| formula | space group | case | theory | remark | result |
|---|---|---|---|---|---|
| Nb₄CrC₄ | I4/m | (001)-oriented surface, no spin | PBEsol | - | γ_surf 2.1 J m-2 |
| Pb₂SbI | R3̄m | aluminum in an interstitial position (Alᵢ) | r2SCAN+rVV10, against HSE06's band edges | - | donor energy level below the bottom of the conduction band 0.01 eV; acceptor charge transition level referenced to the VBM 0.15 eV; ionisation energy of the defect's deepest level with respect to the closer band edge 0.01 eV |
| K6Si2OS6 | P21/c | (010) surface, ending in K over S and K, from the bulk band edges | r2SCAN+rVV10 | - | E_vac − E_CBM 0.0 eV |
| Na2HfGeSe4 | P2/m | - | r2SCAN | - | formation energy relative to the convex hull 43 meV per atom; cohesive energy 3.99 eV/atom; crystallographic density D_x 5.43 g/cm³; ΔH_f (incl. SOC) -1.172 eV/atom |
| GaAl₃AsSb₃ | P3m1 | neutral antimony-on-arsenic antisite defect (Sb_As), 32-atom cell, from the pure elements | HSE06 | doubtful: it includes the strain energy of another functional's geometry | energy of formation 0.2 eV |
| MgCr2S4 | Fd-3m | - | r2SCAN | - | calculated direct gap E_g^dir 1.76 eV |
| La5MgAl3 | P63/mcm | - | r2SCAN | - | Fermi-level DOS projected onto La 5d orbitals (per eV per La atom) 1.25; Fermi-level DOS projected onto La 4f orbitals (per eV per La atom) 0.12; Fermi-level DOS projected onto Al 3p orbitals (per eV per Al atom) 0.45 |
| Ti₆NiPt₅ | C2/m | - | r2SCAN | - | V/N 15 Å³ per atom |
| CuAl on 4H-SiC(0001) | - | - | r2SCAN | - | interface energy E_int 1.99 J m-2 |
| BiCuSe₂ | P3m1 | (011̄3)-oriented surface | r2SCAN+rVV10 | - | γ_surf 0.4 J m-2 |
| Mn₂RuAs | F4̄3m | - | r2SCAN + SOC | - | magnetocrystalline anisotropy constant 4.03 MJ/m³; magnetocrystalline energy 0.70 meV per magnetic atom |
| Ti2.5V2.5Se4 | I4/m | random alloy | r2SCAN | - | V/N 19 Å³ per atom |
| Zn₂O(SO₄) | C2/m | - | r2SCAN shifted to the HSE06 gap | - | static refractive index n(0) 1.67; electronic dielectric constant 2.81; refractive index at 589 nm 1.69; optical anisotropy Δn in the long-wavelength limit 0.031; birefringence at 589 nm 0.032; Abbe no. 63 |
| Ca4MgNb3N8 | R-3m | - | r2SCAN | - | reflectivity at 450 nm 35 %; reflectivity at 550 nm 28 %; reflectivity at 633 nm 26 %; reflectivity at 650 nm 25 % |
| Sr₂CuTiS₅ | Cmc2₁ | - | r2SCAN | - | unscreened plasma frequency 1.62 eV; root-mean-square Fermi velocity 2.30 ×10⁵ m/s; electrical resistivity times electron MFP 45.2 ×10⁻¹⁶ Ω m²; lowest Drude plasma frequency 0.61 eV; maximum plasma frequency 2.38 eV; product of resistivity and electron mean free path along the most favourable axis 21.6 ×10⁻¹⁶ Ω m² |
| Ti₆PdSe₂ | P6̄2m | - | r2SCAN | - | Bader partial charge averaged over Ti sites 0.97 e; Bader partial charge averaged over Pd sites -2.36 e; Bader partial charge averaged over Se sites -1.74 e |